Calculated properties

Q: What does DFT (r2SCAN) give for LaMgGeSi (I41/amd)?
A: The Drude plasma energy ħΩ_p is 3.07 eV, the √⟨v_F²⟩ is 6.36 ×10⁵ m/s, the ρ0λ product is 34.7 ×10⁻¹⁶ Ω m², the smallest intraband plasma frequency is 2.20 eV, the maximum plasma frequency is 3.42 eV and the product of resistivity and electron mean free path along the most favourable axis is 28.8 ×10⁻¹⁶ Ω m².

Q: What does DFT (r2SCAN) give for NaTbP2S6 (P-1)?
A: The effective electron mass at 5° to the [01−1] direction is 0.71 mₑ, the electron mass in a direction 13° away from the perpendicular to the b–c plane is 1.5 mₑ and the effective electron mass at 16° to the [011] direction is 1.9 mₑ.

Q: What does HSE03 give for Al7InAs8 (P-3m1) (at the lattice parameters of Al7InP8)?
A: The theoretical band gap is 0.0 eV.

Task: estimate the r2SCAN+rVV10 result for RbTl2IrBr8 (P2/m).
Answer: nearest-neighbour bond length d(Ir–Br) 2.46 Å, nearest-neighbour bond length d(Tl–Br) 2.99 Å and nearest-neighbour bond length d(Rb–Br) 3.43 Å

Q: What does r2SCAN+rVV10 with HSE06 band edges give for a cubic PdCu3(110) contact to cubic HfPdSn(110) (remark: this method failed a lab check: a barrier's change between two metals on one substrate)?
A: The barrier height ΦBn is 0.29 eV and the barrier height ΦBp is 0.29 eV.

Q: What does DFT (r2SCAN) give for Rb2MnH5 (P4/mmm) (temp. 300 K)?
A: The median group velocity of heat-carrying phonons is 1.7 km s⁻¹.

Q: What does r2SCAN+rVV10 give for TiBi4 (P4/mcc)?
A: The bulk modulus is 36 GPa.

Q: What does r2SCAN+rVV10 give for Tl2ZnSiTe4 (I-42m)?
A: The electron band mass is 0.49 mₑ.

Task: estimate the r2SCAN with HSE06 band edges result for H(i) in Mg2C3 (C2/m) (at the defect's most favorable μ limit).
Answer: formation energy E_f of the defect with charge +1 for a Fermi level at the top of the valence band 0.57 eV and formation energy E_f of the defect with charge -1 for a Fermi level at the top of the valence band 3.85 eV

Task: estimate the r2SCANh result for CaGeO3 (Cmcm).
Answer: theoretical minimum direct band gap 4.371 eV

Q: What does DFT (r2SCAN) give for PdCu6Ag (P4/mmm)?
A: The reflectance (λ = 450 nm) is 56 %, the reflectance (λ = 550 nm) is 66 %, the reflectance (λ = 633 nm) is 71 % and the reflectance (λ = 650 nm) is 72 %.

Task: estimate the r2SCAN+U result for RbW3Cl9 (P-3).
Answer: phonon free energy Fph(50 K) 31 meV/atom, phonon free energy Fph(100 K) 26 meV/atom, phonon free energy Fph(200 K) 4 meV/atom, phonon free energy Fph(298 K) -29 meV/atom, phonon free energy Fph(600 K) -170 meV/atom and phonon free energy Fph(1000 K) -418 meV/atom

Task: estimate the r2SCAN+rVV10 result for C21H30AgF6Sb (R3).
Answer: electron effective mass mn* (density of states) 2.6 mₑ, CB effective density of states at 300 K 1.1e+20 cm^-3, energy separation between the two lowest conduction bands 0.98 eV, effective hole mass 8.6 mₑ, m*_DOS,h 9.2 mₑ and effective DOS Nv (T = 300 K) 7e+20 cm^-3

Task: estimate the DFT (PBEsol) result for the (100) surface of Hg3Zn2Te5 (Imm2) (6.7 Å film).
Answer: surface electron affinity (EA) 3.9 eV

Q: What does AM05 give for corundum-type V2O3?
A: The V spin moment is 0.80 μB.
Experiment gives it an ordered moment of 1.2 μB (for V).

Task: estimate the DFT (r2SCAN) result for Hf6RuAs2 (P-62m).
Answer: nearest-neighbour bond length d(Hf–Ru) 2.61 Å and nearest-neighbour bond length d(Hf–As) 2.84 Å

Q: What does DFT (r2SCAN) give for EuBi(PO4)2 (I-4m2)?
A: The magnetisation μ0M is 0.45 T.

Task: estimate the r2SCAN with HSE06 band edges result for Mg(Al) in Ca4Al2Si2O11 (C2) (remark: further charges may be stable).
Answer: acceptor level (0/-) above Ev 1.46 eV and acceptor level (0/-) below Ec 5.11 eV

Task: estimate the r2SCAN + SOC result for Pt2CuIn (P4/mmm) (remark: The undoped crystal's own electrons and holes change the coefficient by 10 μV/K or more up to 10²¹ per cm³ at 300 K, up to 10²¹ at 600 K and up to 10²¹ at 900 K, and the second set's often at heavier doping and lower temperature too. Those values hang on the overlap, and on giving electrons and holes the same relaxation time).
Answer: S (undoped, τ ∝ 1/DOS, 300 K) 1 μV/K, S (undoped, τ ∝ 1/DOS, 600 K) 1 μV/K and S (undoped, τ ∝ 1/DOS, 900 K) -2 μV/K

Q: What does r2SCAN+U give for Fe3(BO3)2 (Pnnm)?
A: The mean atomic volume is 10 Å^3/atom.

Q: What does PET-MAD-S 1.6 (machine-learned potential) give for AgAuZnGeTe4 (I-4) (at the lattice parameters of AgAuCdGeTe4)?
A: The frequency of the lowest Γ-point optical mode (negative values denote imaginary frequencies) is 21.42 cm-1.

Q: What does r2SCAN+rVV10 give for TiNiBi (Pmma) (remark: elastically unstable)?
A: The mass density is 8.75 g/cm³.

Task: estimate the DFT (r2SCAN) result for LaAu2Ga2Sn (P-3m1).
Answer: Bader volume averaged over La sites 22.2 Å^3, Bader volume averaged over Au sites 25.3 Å^3, Bader volume averaged over Ga sites 17.8 Å^3 and Bader volume averaged over Sn sites 21.8 Å^3

Q: What does DFT (PBEsol) give for LiFeTi2O6 (R3) (remark: not the ground state)?
A: The mean atomic volume is 10 Å^3/atom.

Task: estimate the DFT (r2SCAN) result for CaPdCu2Ga4 (R-3m).
Answer: nearest-neighbour bond length d(Cu–Ga) 2.49 Å, nearest-neighbour bond length d(Pd–Ga) 2.64 Å and nearest-neighbour bond length d(Ca–Ga) 3.09 Å

Q: What does r2SCAN with HSE06 band edges give for V(Ag) in Ag2ScInO4 (P-3m1)?
A: The acceptor level (0/-) above Ev is 0.10 eV and the acceptor level (0/-) below Ec is 2.08 eV.

Task: estimate the hybrid DFT (HSE06) result for F(S) in SrGaAlS4 (P4/nbm) (remark: further charges may be stable).
Answer: transition level (+/-) above Ev 2.88 eV and transition level (+/-) below Ec 0.86 eV

Q: What does DFT (r2SCAN) give for Sb2Se3 (Fdd2)?
A: The enthalpy of formation is -0.2 eV atom⁻¹.
In the lab, Sb2Se3 (Pnma) shows a formation enthalpy of -128.7 kJ/mol (298.15 K, weighted average of two determinations, calorimetry).

Task: estimate the DFT (r2SCAN) result for In5Se (C2/m).
Answer: single-crystal elastic constant C11 83.1 GPa, single-crystal elastic constant C12 8.7 GPa, single-crystal elastic constant C13 17.5 GPa, single-crystal elastic constant C22 48.8 GPa, single-crystal elastic constant C23 31.8 GPa and single-crystal elastic constant C33 49.4 GPa

Q: What does hybrid DFT (HSE06) give for RbAcTe2 (Fm-3m)?
A: The theoretical band gap is 1.5 eV.

Task: estimate the DFT (r2SCAN) result for NiP4 (C2/m).
Answer: single-crystal elastic constant C44 31.5 GPa, single-crystal elastic constant C55 47.7 GPa, single-crystal elastic constant C66 32.3 GPa, single-crystal elastic constant C15 1.1 GPa, single-crystal elastic constant C25 -4.0 GPa and single-crystal elastic constant C35 4.4 GPa

Q: What does r2SCAN+rVV10 give for BaSrAs4 (Pm) (temp. 300 K) (remark: metallic, and in good metals electrons carry most of the heat; the lattice part leaves out scattering by electrons, so may be too high)?
A: The phononic part of the thermal conductivity is 2.5 W/(m K), the lattice contribution to thermal conductivity in the isotopically pure limit is 2.5 W/(m K), the lattice thermal conductivity κL for 100 nm grains is 1.9 W/(m K), the phonon thermal diffusivity is 1.7 mm²/s, the CV per unit volume is 1.48 MJ/(m³ K) and the heat-capacity-weighted anharmonic phonon linewidth as a percentage of frequency is 1.9.